First-principles data

Formula & Symmetry & System & Theory & Remark & Result & expt. \\
\hline
amorphous SiO$_2$–ZrO$_2$ (77 mol% SiO$_2$, 23 mol% ZrO$_2$) & - & - & r2SCAN with HSE06's shift & a learned potential made the glass & theoretical Tauc gap 5.985 eV; refractive index at 633 nm 1.604 & - \\
LuCuW$_2$O$_8$ & P2/c & - & r²SCAN & - & field gradient Vzz (Lu) 13.1 ×10²¹ V/m²; field gradient's asymmetry (Lu) 0.75; quadrupole coupling size (Lu) 1103 MHz; highest NQR line (Lu) 222 MHz; field gradient Vzz (Cu) 1.96 ×10²¹ V/m²; field gradient's asymmetry (Cu) 0.71 & - \\
α-Ta$_3$P (1 1 0) surface & - & top layer Ta, then 2 Ta & r²SCAN & - & work function 3.49 eV & - \\
TiFe$_3$ & Fm-3m & - & r²SCAN & - & plasma frequency 4.72 eV; rms Fermi velocity 3.87 ×10⁵ m/s; resistivity times mean free path 10.3 ×10⁻¹⁶ Ω m²; spin polarisation of current -11 % & - \\
ScPd$_5$Sb & P4/mmm & - & r²SCAN & - & formation energy -0.71 eV/atom & - \\
zinc phosphate (Zn$_3$(PO$_4$)$_2$) & Aea2 & - & r²SCAN & - & density 4.16 g/cm³; energy above competing phases 31 meV/atom; cohesive energy 4.71 eV/atom & Zn3(PO4)2 (monoclinic): density = 4 g/cm³ (288 K) \\
WMoRh6 & P-6m2 & - & r²SCAN & - & absorption of a small sphere in water (400 to 700 nm) 5.3 μm²/μm³; absorption of a small sphere in water (700 to 1350 nm) 2.5 μm²/μm³ & - \\
C7H7NO6Sr & P-1 & - & r2SCAN+rVV10 & - & bulk over shear modulus 2.01; longitudinal sound speed 4.92 km/s; transverse sound speed 2.69 km/s; mean sound speed 3.00 km/s; Debye temperature 414 K; minimum lattice thermal conductivity 1.2 W/(m K) & - \\
CsCuO & Cmcm & - & r2SCAN+rVV10 shifted to the HSE06 gap & - & theoretical onset above band gap 0.02 eV; direct absorption at 589 nm 0.00 per μm; efficiency of an ideal solar cell 0.5 μm thick by direct absorption 18.0 % & - \\
Zr$_6$ON$_2$ (0 0 1) surface & Pnnm & top layer Zr$_2$N, then Zr$_2$N & r²SCAN & - & work function 3.10 eV & - \\
In7NP6 & I-4m2 & - & DD-r2SCANH & - & theoretical band gap 1.00 eV & - \\
MgTi$_2$Pd$_9$ & P4/mmm & - & r²SCAN & - & interband ε2 (3 eV) 23; interband ε2 (5 eV) 5.9 & - \\